Computed values

At the r2SCAN+rVV10 level, a monoclinic La2Si2O7(100)/rhombohedral KLaS2(0001) stack shows a work of separation of 1.10 J/m², a shortest distance across of 2.62 Å and an interface dipole of 1.23 eV.

According to r2SCAN+rVV10, a cubic Al(100)/tetragonal GeO2(100) stack, fit 2 (remark: this method failed a lab check: work of separation) has a work of separation of 2.53 J/m².

According to r2SCAN+rVV10, Cu3Au(111)/NiGe(011) (MnP type) has a work of separation of 2.29 J/m², a work of adhesion (at most twice the metal's surface energy) of 2.29 J/m², a contact angle of 66 degrees and a spacing of 1.79 Å.

According to r2SCAN+rVV10, an orthorhombic AlInN2(100) [wurtzite (11-20)]/orthorhombic Ag2SeO4(001) stack has a work of separation of 1.75 J/m², a shortest distance across of 1.80 Å and an interface dipole of -0.196 eV.

According to r2SCAN+rVV10, P63cm YInO3(10-10) on I-4 Cu2ZnGeTe4(100) has a work of separation of 0.653 J/m², a shortest distance across of 1.96 Å and an interface dipole of -0.896 eV.

According to r2SCAN+rVV10, Cu(111) on Ta2C(01−12) (anti-CdI2 structure) has a work of separation of 3.44 J/m², a work of adhesion (at most twice the metal's surface energy) of 3.44 J/m², a contact angle of 31.3 degrees and a spacing of 1.80 Å.

According to r2SCAN+rVV10, a tetragonal FePt(101)/tetragonal Pt3Ge(101) stack has a work of separation of 3.74 J/m², a shortest distance across of 2.56 Å and a contact potential of -0.52 eV.

At the r2SCAN+rVV10 level, a monoclinic La2Si2O7(011)/cubic CaF2(110) stack shows a work of separation of 1.43 J/m², a shortest distance across of 2.32 Å and an interface dipole of -1.10 eV.

At the r2SCAN+rVV10 level, a hexagonal WB2(10-12)/cubic Au(100) stack, fit 3 shows a work of separation of 3.08 J/m², a shortest distance across of 2.19 Å and a contact potential of -0.401 eV.

At the r2SCAN+rVV10 level, a monoclinic As2Se3(010)/orthorhombic PbZrO3(100) stack shows a work of separation of 0.51 J/m², a shortest distance across of 1.85 Å and an interface dipole of 0.68 eV.

According to r2SCAN+rVV10, an orthorhombic BaPdS2(110)/trigonal CaMg2Sb2(0001) stack has a work of separation of 0.595 J/m², a shortest distance across of 2.49 Å and an interface dipole of -1.05 eV.

At the r2SCAN+rVV10 level, R-3m CuAlO2(01-12) on Fd-3m Ge(100) shows a work of separation of 0.934 J/m², a shortest distance across of 2.06 Å and an interface dipole of -0.463 eV.

At the r2SCAN+rVV10 level, an orthorhombic BiGaO3(001)/rhombohedral Bi2GeTe4(0001) stack shows a work of separation of 0.327 J/m², a shortest distance across of 3.02 Å and an interface dipole of 0.136 eV.

At the r2SCAN+rVV10 level, a cubic PrMg(100)/cubic Rh(100) stack, fit 3 shows a work of separation of 4.15 J/m², a shortest distance across of 2.86 Å and a contact potential of -2.52 eV.

According to r2SCAN+rVV10, Pnma LaYO3(100) on Pm-3m Ca3PN(110) has a work of separation of 1.05 J/m², a shortest distance across of 2.26 Å and an interface dipole of 0.91 eV.

According to r2SCAN+rVV10, a tetragonal CuAl2(101)/orthorhombic TiB(101) stack has a work of separation of 4.21 J/m², a shortest distance across of 2.18 Å and a contact potential of 1.42 eV.